We ran DFT (r2SCAN) on the (131) surface of Sc3SbSe2 (space group C2/c) (ending in Sc3SbSe2 over Sc3SbSe2) and found that its vacuum work function is 3.4 eV.